[DFT (PBEsol)] Hf3Sn5C4S2O2 (space group Pm): unit-cell volume (Z = 1) = 255.4 Å³, volume per atom = 15.96 Å³
[GFN1-xTB (tight binding)] ST12 Ge: unit cell volume (12 atoms) = 268.6 Å³
[vdW-DF-cx] gamma-CuBr (space group F-43m): cell volume V = 178.2 Å³, number of atoms in the cell = 8
[r2SCAN meta-GGA] Y3Ni13B2 (space group P6/mmm): cell volume V = 225.5 Å³, number of atoms in the cell = 18
[DFT (PBEsol)] LaRhBN (space group P4/nmm): volume of the unit cell (8 atoms) = 109.7 Å³
[HSE06 hybrid DFT] CaMg5As4 (space group P-3m1): unit cell volume (Z = 1) = 222.7 Å³, volume per atom = 22.27 Å³
[MACE-MPA-0 (machine-learned potential)] NpH2 (space group Fm-3m) (remark: not the ground state): unit cell volume = 145.5 Å³, number of atoms in the cell = 12
[r2SCAN meta-GGA] CuMnO2 (space group C2/m): unit cell volume (Z = 2) = 91.60 Å³, volume per atom = 11.45 Å³